Simulation summary

TaZn2N3 (Cmc2_1, #36), (010) surface / r²SCAN (remark: on (010), C next to Ta, H to N) / energy of CH4's fragments side by side in r2SCAN -1.92 eV